Simulation summary

r2SCAN+rVV10 predicts that C15H14O3 in Pc has an elastic modulus c11 of 53.3 GPa, an elastic modulus c12 of 5.1 GPa, an elastic modulus c13 of 12.8 GPa, an elastic modulus c22 of 17.2 GPa, an elastic modulus c23 of 8.9 GPa and an elastic modulus c33 of 24.7 GPa.
r2SCAN+rVV10 gives K2LaP2S7 in P2_1/c, no. 14 a mean Bader charge on potassium atoms of 0.85 e, a mean Bader charge on lanthanum atoms of 1.96 e, a mean Bader charge on phosphorus atoms of 1.52 e and a mean Bader charge on sulfur atoms of -0.96 e.
r2SCAN+rVV10 predicts that CsPu2Cl8 in P4/mmm, no. 123 has an energy above the ground-state hull of 89 meV/atom, a cohesive energy of the solid of 3.98 eV/atom, a density of 4.23 g/cc and a formation energy E_f calculated with spin–orbit coupling (SOC) of -2.276 eV/atom.
r2SCAN predicts that HfZr2In3 in Cmmm, no. 65 has an Im ε_inter at ħω = 0.5 eV of 27, an Im ε_inter at ħω = 0.75 eV of 18, an Im ε_inter at ħω = 1 eV of 13, an Im ε_inter at ħω = 1.25 eV of 18, an Im ε_inter at ħω = 1.5 eV of 20 and an Im ε_inter at ħω = 2 eV of 17.
r2SCAN predicts that La3AlVS7 in P63 (at 600 K) has an a-axis phonon thermal conductivity κ_ph of 1.0 W/(m K), a b-axis lattice thermal conductivity of 1.0 W/(m K) and a c-axis lattice thermal conductivity of 1.6 W/(m K).
r2SCAN gives Sn3GeO5 in P2_1, no. 4 a maximum phonon wavenumber of 760 cm^-1, a maximum ω_LO(Γ) of 760 cm^-1, a DOS-weighted average phonon frequency ω_av of 295 cm^-1, a Debye temperature θ_D from the average phonon frequency of 565 K, a widest gap in the phonon density of states of 56 cm^-1 and a ZPE of 54.8 meV/atom.
PBEsol predicts that LaCo2As2 in I4/mmm, no. 139 has a ΔE_f of -0.8 eV/atom.
PBEsol gives ScNi4Zn in F-43m an electrical resistivity at 300 K of 15 uOhm cm.
OFR2 predicts that Ti2MoGeSi5 in C2 has a ΔE_f of -0.5 eV/atom.
r2SCAN with HSE06 band edges predicts that Cl on F's site in alpha-KHF2 in I4/mcm has a transition level ε(2+/0) measured from the VBM of 1.86 eV and a transition level ε(2+/0) measured down from the CBM of 7.53 eV.
r2SCAN predicts that the (110) face of BaMg12 in I4/mmm, no. 139 (half a layer of BaMg2 termination above 2 Mg) has a surface energy of 0.8 J/m^2.
r2SCAN gives Mg4AuSn3 in P4/mmm a σ_abs/V for a small spherical nanoparticle in water at λ = 400–700 nm of 10 μm²/μm³ and a σ_abs/V for a small spherical nanoparticle in water at λ = 700–1350 nm of 1.2 μm²/μm³.
r2SCAN gives Zr2N2Se in P6_3/mmc, no. 194 a one-dimensional rms displacement of Zr atoms at 298 K of 0.059 Å, a one-dimensional rms displacement of N atoms at 298 K of 0.069 Å and a one-dimensional rms displacement of Se atoms at 298 K of 0.068 Å.
r2SCAN+rVV10 gives C15H9F9Sn in P-1, no. 2 an energy above the ground-state hull of 415 meV/atom, a cohesive energy of the solid of 4.87 eV/atom, a density of 2.17 g/cc and a formation energy E_f calculated with spin–orbit coupling (SOC) of -0.518 eV/atom.
r2SCAN gives WMnRuAl in F-43m a spectral reflectance R(λ) at 450 nm of 61 %, a spectral reflectance R(λ) at 550 nm of 62 %, a spectral reflectance R(λ) at 633 nm of 59 % and a spectral reflectance R(λ) at 650 nm of 60 %.
r2SCAN gives the (100) face of Cu2Sb-type manganese aluminum germanide a surface energy of 1.3 J/m^2.